Calculated properties

Compound	Space group	System	Theory	Remark	Result
Mg2Sn2As3P	C2, #5	P vacancy	r²SCAN+rVV10 with HSE06 band edges	-	ε(+1/0) − Ev 0.63 eV; Ec − ε(+1/0) 0.86 eV; ε(0/−1) − Ev 0.85 eV; Ec − ε(0/−1) 0.63 eV
Ba2LaNbO6	C2/m	O vacancy, site 4i at 0.27 0 0.2	r²SCAN with HSE06 band edges	further charges may be stable	ε(+2/+1) − Ev 3.73 eV; Ec − ε(+2/+1) 0.85 eV; ε(+1/0) − Ev 4.34 eV; Ec − ε(+1/0) 0.24 eV
hexagonal gallium nitride	-	N vacancy neighboring S substituting for N	r2SCAN	-	ε(+2/+1) − Ev 1.73 eV; ε(+1/0) − Ev 1.95 eV
BaAgSF	P4/nmm, #129	Ni substituting for Ag	HSE06	-	ε(+1/0) − Ev 1.19 eV; Ec − ε(+1/0) 1.33 eV
ZnRh2O4 (zinc rhodium oxide)	Fd-3m, #227	Rh antisite on the Zn site	HSE06	-	ε(0/−1) − Ev 2.64 eV; Ec − ε(0/−1) 0.26 eV
In2MoO6	P42/mnm	Mg on In's site	HSE06	further charges may be stable	ε(0/−1) − Ev 0.88 eV; Ec − ε(0/−1) 1.44 eV
O0.6Al0.4 glass	-	Mo substituting for Al, mean over sites	r2SCAN	the same calculation in HSE06 failed its lab check; a learned potential made the glass	ε(+3/+2) − Ev 0.30 eV; ε(+2/+1) − Ev 1.66 eV; ε(+1/0) − Ev 2.53 eV; ε(0/−1) − Ev 4.09 eV
Al5As3S3	Pmm2, #25	S vacancy, site 2h at 0.5 0.34 0.27	r²SCAN with HSE06 band edges	-	ε(+2/0) − Ev 0.76 eV; Ec − ε(+2/0) 1.54 eV; ε(0/−1) − Ev 1.65 eV; Ec − ε(0/−1) 0.65 eV; ε(−1/−2) − Ev 2.15 eV; Ec − ε(−1/−2) 0.16 eV
O0.6Sr0.2Ti0.2 glass	-	C substituting for O, mean over sites	HSE06	this method failed its lab check; a learned potential made the glass	ε(+2/+1) − Ev 2.97 eV; Ec − ε(+2/+1) 1.83 eV; ε(+1/0) − Ev 3.30 eV; Ec − ε(+1/0) 1.51 eV; ε(0/−1) − Ev 3.66 eV; Ec − ε(0/−1) 1.15 eV
w-aluminum nitride	-	S substituting for N neighboring Hf substituting for Al	r2SCAN	at or just beyond a band edge in HSE06	ε(0/−1) − Ev 4.99 eV
ε-bismuth oxide	-	interstitial H	r²SCAN with HSE06 band edges	-	ε(+1/−1) − Ev 2.73 eV; Ec − ε(+1/−1) 0.54 eV
TlLaGeSe4	Pbca, #61	Se vacancy, site 8c at 0.09 0.66 0.7	r²SCAN+rVV10 with HSE06 band edges	further charges may be stable	ε(+2/0) − Ev 0.43 eV; Ec − ε(+2/0) 1.56 eV